Simulation summary

[DFT-r2SCAN] Dy3CuSiS7 in P6_3, hexagonal, at 300 K: frequency ω at which the normalized cumulative κ_L reaches 50% = 39 cm-1, frequency ω at which the normalized cumulative κ_L reaches 90% = 92 cm-1
[DFT-r2SCAN] Y3Mg3Au2Zn in P-62m, hexagonal: plasma energy = 3.67 eV, root-mean-square Fermi velocity = 4.16 ×10⁵ m/s, ρ_0 × λ = 17.0 ×10⁻¹⁶ Ω m², plasma frequency along the direction where it is lowest = 2.72 eV, ħω_p (max) = 5.06 eV, resistivity × MFP along the best axis = 9.43 ×10⁻¹⁶ Ω m²
[DFT-HSE06] RbTlUBr6 in P-31c: calculated direct band gap = 2.98 eV
[DFT-r2SCAN] Nb3MoCo2 in Fmm2: formation energy from the elements = -0.04 eV atom⁻¹
[DFT-HSE06] Li3TlIn2O6 in C2/m: calculated direct band gap = 3.17 eV, calculated band gap with SOC = 3.02 eV, calculated SOC-corrected minimum direct gap = 3.16 eV
[r²SCAN+rVV10] gallium monotelluride (GaTe) in C2/m, monoclinic: E above hull = 89 meV/atom, cohesive energy E_c = 3.10 eV atom⁻¹, mass density = 5.00 g/cm^3, ΔE_f with SOC = -0.321 eV atom⁻¹; vs experiment: GaTe (monoclinic, C2/m): density 5.44 g/cm³
[r²SCAN+rVV10] Cs2GeTe4 in Pnma, orthorhombic: average partial charge on cesium by Bader partitioning = 0.76 e, average partial charge on germanium by Bader partitioning = 0.40 e, average partial charge on tellurium by Bader partitioning = -0.48 e
[r²SCAN+U] RbHg2FeF8 in P-1: E above hull = 72 meV/atom, mass density = 5.90 g/cm^3, ΔE_f with SOC = -2.153 eV atom⁻¹
[r²SCAN with spin–orbit coupling] CrZrSnO6 in P4_2nm, tetragonal: orbital magnetic moment of chromium with spins along c = -0.031 Bohr magnetons
[DFT-r2SCAN] LaNiRh in Imma, orthorhombic: C11 = 183 GPa, C12 = 92.6 GPa, C13 = 125 GPa, C22 = 184 GPa, C23 = 102 GPa, C33 = 155 GPa
[r²SCAN+rVV10] KCu2TcCl8 in P-1, triclinic: E above hull = 37 meV/atom, cohesive energy E_c = 3.33 eV atom⁻¹, mass density = 3.09 g/cm^3
[DFT-r2SCAN] Rh2PdSn in I4/mmm, tetragonal: Rh local moment = 0.25 Bohr magnetons, Pd local moment = 0.20 Bohr magnetons
[r²SCAN+rVV10] K2TlAs in P2_1/m, monoclinic: shear modulus of elasticity = 9.8 GPa, tensile modulus = 24.9 GPa, negative ratio of transverse to axial strain = 0.27, mass density = 4.29 g/cm^3, B = 17.3 GPa, universal elastic anisotropy (A_U) = 1.1
[DFT-PBEsol] Ca2CoPd2Si in C2/m: formation energy from the elements = -0.59 eV atom⁻¹
[DFT-r2SCAN] Li6Pd2Si (11-20) surface in R-3m, rhombohedral: E_vac − E_F = 2.74 eV
[DFT-r2SCAN] amorphous Al0.5B0.5O1.09N0.27 on GaN (remark: a learned potential made the glass): ρ (insulator) = 2.304 g/cm^3, insulator's high-frequency relative permittivity ε_∞ = 2.555